Calculated properties

Task: estimate the PBEsol result for Ta2Co2Ir3Rh in Fmmm.
Answer: unit cell volume 436.9 Å³ and number of formula units Z 4

Q: What does r²SCAN give for Zn3InGaO6 in R3m?
A: The unit cell volume (hexagonal axes, 33 atoms) is 401.8 Å³ and the volume per atom is 12.18 Å³.

Task: estimate the SevenNet-l3i5 (machine-learned potential) result for CdAlS2Cl in P2/m.
Answer: unit cell volume 119.0 Å³, number of formula units Z 1 and volume per atom 23.81 Å³

Task: estimate the PBEsol result for Ir2CuO6 in P42/mnm.
Answer: unit cell volume (Z = 2) 185.2 Å³

Q: What does BEEF-vdW give for Pb3Hg2SSe4 in R3m?
A: The unit cell volume (hexagonal axes) is 1096 Å³, the number of formula units Z is 3 and the volume per atom is 36.54 Å³.

Q: What does r²SCAN give for RbCuGaF6 in C2?
A: The unit cell volume (18 atoms) is 291.2 Å³.

Task: estimate the r²SCAN result for Ti6H in P-31m.
Answer: unit cell volume (Z = 1) 105.4 Å³

Q: What does r²SCAN+rVV10 give for ordered Sr0.5Ca0.5Co2N2 in I422?
A: The unit cell volume (20 atoms) is 283.1 Å³.

Q: What does r²SCAN give for Zn2Hf2GeO8 in C2/m?
A: The unit cell volume (Z = 2) is 310.6 Å³ and the volume per atom is 11.95 Å³.

Q: What does r²SCAN give for YPt8P2 in C2/m?
A: The unit cell volume (22 atoms) is 356.6 Å³.

Task: estimate the PBE result for WVSi4 in P-1.
Answer: unit cell volume 80.11 Å³ and number of formula units Z 1

Q: What does PET-MAD-S 1.6 (machine-learned potential) give for NbMoN2 in P3m1?
A: The unit cell volume (Z = 1) is 50.14 Å³.